Computed values

* SrIn2N2 (space group P6_3/mmc), hole carriers: r2SCAN + SOC (remark: The undoped crystal's own electrons and holes change the coefficient by 10 μV/K or more up to 10¹⁹ per cm³ at 900 K, and the second set's often at heavier doping and lower temperature too. Those values hang on the gap, and on giving electrons and holes the same relaxation time. r2SCAN usually makes a gap too narrow. HSE06 gives these bands a gap of 1.12 eV) (PF/τ)_max (300 K) 8.2 ×10¹⁰ W/(m K² s), (PF/τ)_max (600 K) 16 ×10¹⁰ W/(m K² s)
* La3InO6 (space group Cmc21), electrons: r2SCAN + SOC (PF/τ)_max (300 K) 3.0 ×10¹⁰ W/(m K² s), (PF/τ)_max (600 K) 8.1 ×10¹⁰ W/(m K² s), (PF/τ)_max (900 K) 14 ×10¹⁰ W/(m K² s)
* tetragonal yttrium orthophosphate, n-type carriers: r2SCAN + SOC (PF/τ)_max (300 K) 21 ×10¹⁰ W/(m K² s), (PF/τ)_max (600 K) 44 ×10¹⁰ W/(m K² s), (PF/τ)_max (900 K) 57 ×10¹⁰ W/(m K² s)
* lead(IV) sulfide (space group I4/mcm), hole carriers: r2SCAN + SOC (remark: The undoped crystal's own electrons and holes change the coefficient by 10 μV/K or more up to 10¹⁸ per cm³ at 300 K, up to 10¹⁹ at 600 K and up to 10¹⁹ at 900 K, and the second set's often at heavier doping and lower temperature too. Those values, of which some even have their sign reversed, hang on the gap, and on giving electrons and holes the same relaxation time. r2SCAN usually makes a gap too narrow. HSE06 gives these bands a gap of 0.25 eV) maximum S²σ/τ at room temperature for abs(S) ≥ 100 μV/K 1.5 ×10¹⁰ W/(m K² s)
* Cu2InAlSe2S2 (space group P1), hole carriers: HSE06 + SOC maximum S²σ/τ at room temperature for abs(S) ≥ 100 μV/K 15 ×10¹⁰ W/(m K² s)
* HfTi2N4 (space group Cmcm), n-type carriers: r2SCAN + SOC (remark: The undoped crystal's own electrons and holes change the coefficient by 10 μV/K or more up to 10²⁰ per cm³ at 300 K, up to 10²⁰ at 600 K and up to 10²¹ at 900 K, and the second set's often at heavier doping and lower temperature too. Those values, of which some even have their sign reversed, hang on the overlap, and on giving electrons and holes the same relaxation time. r2SCAN can close a real gap. HSE06 gives these bands no gap) (PF/τ)_max (300 K) 1.4 ×10¹⁰ W/(m K² s), (PF/τ)_max (600 K) 4.3 ×10¹⁰ W/(m K² s), (PF/τ)_max (900 K) 7.9 ×10¹⁰ W/(m K² s)
* Ca2MgBi2 (space group Cmc21), electrons: HSE06 + SOC maximum S²σ/τ at 900 K for abs(S) ≥ 100 μV/K 19 ×10¹⁰ W/(m K² s)
* Ca2PtO4 (space group Pbam), n-type carriers: HSE06 + SOC (PF/τ)_max (300 K) 20 ×10¹⁰ W/(m K² s), (PF/τ)_max (600 K) 40 ×10¹⁰ W/(m K² s), (PF/τ)_max (900 K) 51 ×10¹⁰ W/(m K² s)
* Sn2Sb2Te4S (space group P-3m1), hole carriers: r2SCAN + SOC (remark: The undoped crystal's own electrons and holes change the coefficient by 10 μV/K or more up to 10¹⁸ per cm³ at 300 K, up to 10¹⁹ at 600 K and up to 10²⁰ at 900 K, and the second set's often at heavier doping and lower temperature too. Those values hang on the gap, and on giving electrons and holes the same relaxation time. r2SCAN usually makes a gap too narrow. HSE06 gives these bands a gap of 0.11 eV) (PF/τ)_max (300 K) 18 ×10¹⁰ W/(m K² s)
* potassium orthogermanate (space group P-1), n-type carriers: r2SCAN + SOC (PF/τ)_max (300 K) 2.8 ×10¹⁰ W/(m K² s), (PF/τ)_max (600 K) 7.8 ×10¹⁰ W/(m K² s), (PF/τ)_max (900 K) 14 ×10¹⁰ W/(m K² s)
* BaCa2MgSi2O8 (space group P-3), n-type carriers: r2SCAN + SOC maximum S²σ/τ at 600 K for abs(S) ≥ 100 μV/K 7.3 ×10¹⁰ W/(m K² s)
* AgZnVO4 (space group I-4), n-type carriers: r2SCAN + SOC (PF/τ)_max (300 K) 5.1 ×10¹⁰ W/(m K² s), (PF/τ)_max (600 K) 15 ×10¹⁰ W/(m K² s), (PF/τ)_max (900 K) 26 ×10¹⁰ W/(m K² s)